DFT results

## ordered Ge$_{0.3125}$Si$_{0.6875}$ [Cm, monoclinic]
r²SCAN results
B/G: 1.36
longitudinal elastic wave velocity (v$_{l}$): 7.26 km s⁻¹
transverse speed of sound: 4.42 km s⁻¹
Debye sound velocity v$_{D}$: 4.88 km s⁻¹
Debye temp.: 528 K
minimum phonon thermal conductivity: 1.2 W/m-K

## Y-123 (Ba$_{2}$Cu$_{3}$O$_{7}$Y)
r²SCAN results
remark: metallic, and in good metals electrons carry most of the heat
B/G: 1.94
longitudinal elastic wave velocity (v$_{l}$): 5.76 km s⁻¹
transverse speed of sound: 3.19 km s⁻¹
Debye sound velocity v$_{D}$: 3.55 km s⁻¹
Debye temp.: 447 K
minimum phonon thermal conductivity: 1.2 W/m-K
experimental value: longitudinal speed of sound 4.2 km/s (ceramic, 300 K), transverse speed of sound 2.6 km/s (ceramic, 300 K), Debye temperature 371 K (Y-123, calorimetric, sample with double transition, fit for T^2 = 0.16-36 K2, low-temperature specific heat)

## C$_{15}$H$_{11}$NO$_{4}$ [P$\bar{1}$, triclinic]
r2SCAN+rVV10 results
B/G: 2.38
longitudinal elastic wave velocity (v$_{l}$): 3.83 km s⁻¹
transverse speed of sound: 1.99 km s⁻¹
Debye sound velocity v$_{D}$: 2.22 km s⁻¹
Debye temp.: 317 K
minimum phonon thermal conductivity: 0.99 W/m-K

## Ga$_{2}$InZr$_{2}$ [P4/mbm, tetragonal]
r²SCAN results
remark: metallic, and in good metals electrons carry most of the heat
B/G: 1.56
longitudinal elastic wave velocity (v$_{l}$): 5.32 km s⁻¹
transverse speed of sound: 3.13 km s⁻¹
Debye sound velocity v$_{D}$: 3.47 km s⁻¹
Debye temp.: 384 K
minimum phonon thermal conductivity: 0.89 W/m-K

## Al$_{16}$Os$_{7}$Ti$_{6}$ [Fm$\bar{3}$m, cubic]
r²SCAN results
remark: metallic, and in good metals electrons carry most of the heat
B/G: 2.05
longitudinal elastic wave velocity (v$_{l}$): 5.96 km s⁻¹
transverse speed of sound: 3.24 km s⁻¹
Debye sound velocity v$_{D}$: 3.61 km s⁻¹
Debye temp.: 433 K
minimum phonon thermal conductivity: 1.1 W/m-K

## KP$_{2}$S$_{6}$Sm [P2$_{1}$, monoclinic]
r²SCAN results
B/G: 1.69
longitudinal elastic wave velocity (v$_{l}$): 3.57 km s⁻¹
transverse speed of sound: 2.06 km s⁻¹
Debye sound velocity v$_{D}$: 2.28 km s⁻¹
Debye temp.: 234 K
minimum phonon thermal conductivity: 0.51 W/m-K

## CrCu$_{2}$F$_{6}$ [Pnnm, orthorhombic]
r2SCAN+U results
B/G: 2.57
longitudinal elastic wave velocity (v$_{l}$): 4.12 km s⁻¹
transverse speed of sound: 2.09 km s⁻¹
Debye sound velocity v$_{D}$: 2.34 km s⁻¹
Debye temp.: 299 K
minimum phonon thermal conductivity: 0.85 W/m-K

## AgCr$_{4}$InS$_{8}$ [F$\bar{4}$3m, cubic]
r²SCAN results
B/G: 2.53
longitudinal elastic wave velocity (v$_{l}$): 5.64 km s⁻¹
transverse speed of sound: 2.87 km s⁻¹
Debye sound velocity v$_{D}$: 3.21 km s⁻¹
Debye temp.: 357 K
minimum phonon thermal conductivity: 0.88 W/m-K

## Bi$_{2}$RhZr$_{6}$ [P$\bar{6}$2m, hexagonal]
r²SCAN results
remark: metallic, and in good metals electrons carry most of the heat
B/G: 1.88
longitudinal elastic wave velocity (v$_{l}$): 4.74 km s⁻¹
transverse speed of sound: 2.65 km s⁻¹
Debye sound velocity v$_{D}$: 2.95 km s⁻¹
Debye temp.: 310 K
minimum phonon thermal conductivity: 0.70 W/m-K

## Mg$_{23}$TeY$_{6}$ [Fm$\bar{3}$m, cubic]
r²SCAN results
remark: metallic, and in good metals electrons carry most of the heat
B/G: 1.94
longitudinal elastic wave velocity (v$_{l}$): 5.24 km s⁻¹
transverse speed of sound: 2.89 km s⁻¹
Debye sound velocity v$_{D}$: 3.22 km s⁻¹
Debye temp.: 330 K
minimum phonon thermal conductivity: 0.73 W/m-K

## CoGaIrTi [F$\bar{4}$3m, cubic]
r²SCAN results
remark: metallic, and in good metals electrons carry most of the heat
B/G: 2.39
longitudinal elastic wave velocity (v$_{l}$): 5.39 km s⁻¹
transverse speed of sound: 2.80 km s⁻¹
Debye sound velocity v$_{D}$: 3.13 km s⁻¹
Debye temp.: 391 K
minimum phonon thermal conductivity: 1.1 W/m-K

## FePSr [P4/nmm, tetragonal]
r2SCAN+rVV10 results
remark: metallic, and in good metals electrons carry most of the heat
B/G: 1.43
longitudinal elastic wave velocity (v$_{l}$): 4.21 km s⁻¹
transverse speed of sound: 2.54 km s⁻¹
Debye sound velocity v$_{D}$: 2.80 km s⁻¹
Debye temp.: 295 K
minimum phonon thermal conductivity: 0.65 W/m-K

## AgAl$_{3}$Y [I$\bar{4}$m2, tetragonal]
r²SCAN results
remark: metallic, and in good metals electrons carry most of the heat
B/G: 1.68
longitudinal elastic wave velocity (v$_{l}$): 5.68 km s⁻¹
transverse speed of sound: 3.27 km s⁻¹
Debye sound velocity v$_{D}$: 3.63 km s⁻¹
Debye temp.: 401 K
minimum phonon thermal conductivity: 0.94 W/m-K

## Ga$_{4}$La$_{3}$Rh$_{4}$ [I$\bar{4}$3m, cubic]
r²SCAN results
remark: metallic, and in good metals electrons carry most of the heat
B/G: 3.31
longitudinal elastic wave velocity (v$_{l}$): 4.43 km s⁻¹
transverse speed of sound: 2.06 km s⁻¹
Debye sound velocity v$_{D}$: 2.32 km s⁻¹
Debye temp.: 251 K
minimum phonon thermal conductivity: 0.63 W/m-K

## BBiHf$_{2}$ [P6$_{3}$/mmc, hexagonal]
r²SCAN results
remark: metallic, and in good metals electrons carry most of the heat
B/G: 1.93
longitudinal elastic wave velocity (v$_{l}$): 4.00 km s⁻¹
transverse speed of sound: 2.21 km s⁻¹
Debye sound velocity v$_{D}$: 2.47 km s⁻¹
Debye temp.: 274 K
minimum phonon thermal conductivity: 0.65 W/m-K

## Co$_{3}$MgO$_{24}$P$_{8}$ [C2, monoclinic]
r2SCAN+U results
B/G: 1.66
longitudinal elastic wave velocity (v$_{l}$): 6.24 km s⁻¹
transverse speed of sound: 3.60 km s⁻¹
Debye sound velocity v$_{D}$: 4.00 km s⁻¹
Debye temp.: 522 K
minimum phonon thermal conductivity: 1.4 W/m-K

## Ca$_{4}$ScTe$_{5}$ [I4/mmm, tetragonal]
r2SCAN+rVV10 results
remark: metallic, and in good metals electrons carry most of the heat
B/G: 1.54
longitudinal elastic wave velocity (v$_{l}$): 4.29 km s⁻¹
transverse speed of sound: 2.53 km s⁻¹
Debye sound velocity v$_{D}$: 2.81 km s⁻¹
Debye temp.: 268 K
minimum phonon thermal conductivity: 0.54 W/m-K

## Ge$_{4}$InLa$_{2}$Rh$_{3}$ [P$\bar{4}$m2, tetragonal]
r²SCAN results
remark: metallic, and in good metals electrons carry most of the heat
B/G: 3.22
longitudinal elastic wave velocity (v$_{l}$): 4.50 km s⁻¹
transverse speed of sound: 2.11 km s⁻¹
Debye sound velocity v$_{D}$: 2.37 km s⁻¹
Debye temp.: 262 K
minimum phonon thermal conductivity: 0.66 W/m-K

## AuBa$_{2}$Ga$_{4}$Pt$_{3}$ [P$\bar{4}$m2, tetragonal]
r²SCAN results
remark: metallic, and in good metals electrons carry most of the heat
B/G: 5.23
longitudinal elastic wave velocity (v$_{l}$): 3.27 km s⁻¹
transverse speed of sound: 1.28 km s⁻¹
Debye sound velocity v$_{D}$: 1.45 km s⁻¹
Debye temp.: 155 K
minimum phonon thermal conductivity: 0.42 W/m-K

## Cu$_{3}$PtSr$_{4}$ [Pmm2, orthorhombic]
r²SCAN results
remark: metallic, and in good metals electrons carry most of the heat
B/G: 1.79
longitudinal elastic wave velocity (v$_{l}$): 3.28 km s⁻¹
transverse speed of sound: 1.86 km s⁻¹
Debye sound velocity v$_{D}$: 2.06 km s⁻¹
Debye temp.: 203 K
minimum phonon thermal conductivity: 0.42 W/m-K

## K$_{2}$O$_{4}$Zn$_{3}$ [C2/c, monoclinic]
r²SCAN results
B/G: 2.02
longitudinal elastic wave velocity (v$_{l}$): 4.83 km s⁻¹
transverse speed of sound: 2.64 km s⁻¹
Debye sound velocity v$_{D}$: 2.94 km s⁻¹
Debye temp.: 359 K
minimum phonon thermal conductivity: 0.95 W/m-K

## ordered Sr$_{0.8}$Ca$_{0.2}$Se [I4/mmm, tetragonal]
r2SCAN+rVV10 results
B/G: 1.50
longitudinal elastic wave velocity (v$_{l}$): 4.52 km s⁻¹
transverse speed of sound: 2.68 km s⁻¹
Debye sound velocity v$_{D}$: 2.97 km s⁻¹
Debye temp.: 286 K
minimum phonon thermal conductivity: 0.58 W/m-K

## F$_{4}$MgMn [P2$_{1}$/c, monoclinic]
r2SCAN+U results
B/G: 2.43
longitudinal elastic wave velocity (v$_{l}$): 6.47 km s⁻¹
transverse speed of sound: 3.33 km s⁻¹
Debye sound velocity v$_{D}$: 3.73 km s⁻¹
Debye temp.: 486 K
minimum phonon thermal conductivity: 1.4 W/m-K

## C$_{2}$FeLa [Cc, monoclinic]
r²SCAN results
remark: metallic, and in good metals electrons carry most of the heat
B/G: 1.65
longitudinal elastic wave velocity (v$_{l}$): 6.17 km s⁻¹
transverse speed of sound: 3.57 km s⁻¹
Debye sound velocity v$_{D}$: 3.96 km s⁻¹
Debye temp.: 490 K
minimum phonon thermal conductivity: 1.3 W/m-K